VPd6Cu (P4/mmm) by r2SCAN meta-GGA → bulk modulus 182 GPa
NaTmS2 (R-3m, rhombohedral), evaluated at temperature T = 300 K by r2SCAN meta-GGA → cubic forces at classical thermal displacements percent of harmonic 20, four phonon percent of heat carrying phonons scattering 9, tunnelling percent of conductivity 2